## Sr2ZrTaO6 (#225), -1.5% [110] uniaxial strain
HSE12s results
calculated electronic band gap: 0.00 eV

## NaLiWO4 (#82)
GW (G0W0@HSE06) results
calculated electronic band gap: 7.85 eV

## LaFBr2 (#160), in the unit cell of LaFI2
HSE06+D3 results
remark: doubtful: two programs disagree under rev-vdW-DF2
calculated electronic band gap: 5.38 eV

## TiNi3SiGe (#187), pressurized to 4 GPa
r2SCAN meta-GGA results
calculated electronic band gap: 0.00 eV